Formula; Space group; System; Theory; Average DOS within approximately ±0.2 eV of the Fermi level [states/eV per atom]; Spin polarization near EF [%]; Largest on-site spin moment [Bohr magnetons]; E_strained − E_unstrained [meV atom⁻¹]; avg. in-plane stress (+ = tension) [GPa]
tetragonal Co2Ni3Ag; P4/mmm; -0.75% biaxial strain in the (001) plane; DFT-r2SCAN; 0.814; -67.98; 2.057; 1.028; -1.796